compound, space group, method, remark, result
Hg2SiSe4, "I-42m, No. 121", MACE-MPA-0 (machine-learned potential), -, cell volume (14 atoms) 411.9 Å³; volume per atom 29.42 Å³
gray Se, -, DFT (LDA), doubtful: it relaxed to a cell whose proportions differ from the given one's by over 8%, unit-cell volume (3 atoms) 69.07 Å³
barium zirconium titanium oxide Ba2ZrTiO6, "Fm-3m, No. 225", revTPSS, -, cell volume 556.7 Å³; number of atoms in the cell 40
InAl3P3As, "Pm, No. 6", DFT-PBEsol, -, conventional cell volume 177.5 Å³; number of formula units Z 1; volume per atom 22.19 Å³
yttrium manganese oxide YMn2O4, "R-3m, No. 166", DFT-PBE, -, "unit-cell volume (hexagonal axes, Z = 6) 542.3 Å³; volume per atom 12.91 Å³"
baddeleyite-type TiO2, "P21/c, No. 14", r2SCAN+D3(BJ), -, volume of the conventional unit cell (Z = 4) 114.7 Å³
barium erbium nickel oxide BaEr2NiO5, "Immm, No. 71", DFT-r2SCAN, -, cell volume (Z = 2) 242.6 Å³
calcium yttrium selenide CaYSe2, "P4/mmm, No. 123", DFT-PBEsol, -, cell volume 95.24 Å³; number of atoms in the cell 4; volume per atom 23.81 Å³
LiAlSi4O10, P2, DFT-r2SCAN, -, unit cell volume 213.3 Å³; number of atoms in the cell 16
nickel chromium oxide NiCrO4, "R-3, No. 148", r2SCAN+U+rVV10, -, unit-cell volume (hexagonal axes) 436.3 Å³; number of atoms in the cell 36
Re-Fe-Ru-Ga compound ReFe4Ru7Ga4, "P-43m, No. 215", DFT-r2SCAN, -, volume of the conventional unit cell 211.5 Å³; number of atoms in the cell 16
Mo, Im-3m, WC, -, cell volume V (2 atoms) 30.99 Å³
niobium hydride Nb5H4, "Cccm, No. 66", DFT-r2SCAN, -, unit cell volume (36 atoms) 405.0 Å³
Zn2Sn2P3Sb, C2, DFT-r2SCAN, -, cell volume V 393.5 Å³; number of formula units Z 2; volume per atom 24.59 Å³
CrPdAs, P-62m, DFT-PBEsol, -, unit cell volume 132.5 Å³; number of atoms in the cell 9
lead chloride PbCl3, "Fm-3m, No. 225", DFT-r2SCAN, -, unit-cell volume 1239 Å³; number of formula units Z 8; volume per atom 38.72 Å³